* NiPtCl<sub>6</sub> in P-31c: r2SCAN+U+rVV10 E<sub>exf</sub> per unit area 14.1 meV Å⁻², exfoliation energy 55 meV atom⁻¹, monolayer ionization energy 7.76 eV
* C14H12Ag2N2O4 in C2/c: r2SCAN+rVV10 E<sub>exf</sub> per unit area 14.1 meV Å⁻², exfoliation energy 13 meV atom⁻¹, monolayer ionization energy 4.58 eV, monolayer EA 2.44 eV, layer thickness between outermost atomic planes 14.39 Å
* C8H6N3NaO2 in C2/c: r2SCAN+rVV10 E<sub>exf</sub> per unit area 12.3 meV Å⁻², exfoliation energy 8 meV atom⁻¹, monolayer ionization energy 5.24 eV, monolayer EA 1.98 eV
* InVI<sub>4</sub> in C2/m: r2SCAN+U+rVV10 E<sub>exf</sub> per unit area 12.9 meV Å⁻², exfoliation energy 68 meV atom⁻¹, monolayer density of states at the Fermi level 0.23 per eV per atom, valence–conduction band overlap in the monolayer 0.54 eV, monolayer WF 4.76 eV